Calculations on Ca2Mg3Ag [P63/mmc] with r²SCAN yield a stiffness coefficient c11 of 60.3 GPa, a stiffness coefficient c12 of 24.0 GPa, a stiffness coefficient c13 of 23.2 GPa, a stiffness coefficient c33 of 64.2 GPa and a stiffness coefficient c44 of 17.8 GPa. With r2SCAN+rVV10, we obtain for trigonal CaI2(0001) deposited on trigonal BaMg2As2(0001) a work of separation (WoS) of 0.258 J/m2, a shortest film–substrate distance of 3.19 Å and an interface dipole potential step ΔV of -0.796 eV. With PBEsol, we obtain for CeS2 [Fm-3m] a 50th-percentile optical transition energy of 2.110 eV. Calculations on Ca2VH6 [Fm-3m] with r²SCAN yield a total magnetic moment per atom of 0.00 μ_B/atom.